formula	space group	theory	result
MnFePtCo	#44	DFT-PBEsol	longest distance from Co to its first shell of neighbours 2.605 Å
Mg3Hf5Zr	#8	PET-OMAD-S (machine-learned potential)	bulk modulus 68 GPa